Computed values

a fit to the RPA's screening (on r2SCAN's bands) predicts that thallium hafnium chloride (space group #225) has an inverse screening length μ of 1.25 Å⁻¹.
a fit to the RPA's screening (on r2SCAN's bands) predicts that In2SiCl6 (space group Fm-3m) has an inverse screening length μ of 1.25 Å⁻¹.
a fit to the RPA's screening (on r2SCAN's bands) predicts that defect chalcopyrite zinc indium telluride has an inverse screening length μ of 1.14 Å⁻¹.
a fit to the RPA's screening (on r2SCAN's bands) predicts that Br2 Ca1 I1 K1 (space group #63) has an inverse screening length μ of 1.20 Å⁻¹.
a fit to the RPA's screening (on r2SCAN's bands) gives Ag2SrSiS4 (space group I-42m) an inverse screening length μ of 1.30 Å⁻¹.
a fit to the RPA's screening (on r2SCAN's bands) gives tetragonal BiOI (space group P4/nmm) an inverse screening length μ of 1.24 Å⁻¹.
a fit to the RPA's screening (on r2SCAN's bands) gives KBrF6 (space group F-43m) an inverse screening length μ of 1.29 Å⁻¹.
a fit to the RPA's screening (on r2SCAN's bands) predicts that zinc-blende BePo (space group F-43m) has an inverse screening length μ of 1.17 Å⁻¹.
a fit to the RPA's screening (on r2SCAN's bands) predicts that Cs1 F2 O2 Ta1 (space group #189) has an inverse screening length μ of 1.31 Å⁻¹.
a fit to the RPA's screening (on r2SCAN's bands) predicts that I3 Sb1 Se2 Sn2 (space group #36) has an inverse screening length μ of 1.16 Å⁻¹.
a fit to the RPA's screening (on r2SCAN's bands) predicts that Cd1 Na2 O4 Sn1 (space group #10) has an inverse screening length μ of 1.38 Å⁻¹.
a fit to the RPA's screening (on r2SCAN's bands) predicts that Br3 Sb1 Zn3 (space group #6) has an inverse screening length μ of 1.13 Å⁻¹.
a fit to the RPA's screening (on r2SCAN's bands) predicts that BiAsO4 (space group I41/amd) has an inverse screening length μ of 1.31 Å⁻¹.
a fit to the RPA's screening (on r2SCAN's bands) gives F2 O5 Si3 (space group #40) an inverse screening length μ of 1.24 Å⁻¹.